Simulation summary

Calculations on Pd4AuIn [C2/m] with hybrid DFT (HSE06) yield a volume of the unit cell of 192.9 Å³ and a number of formula units Z of 2. With HSE06+D3, we obtain for MgAl2S4 [R-3m] a volume of the unit cell (hexagonal axes, Z = 3) of 414.3 Å³.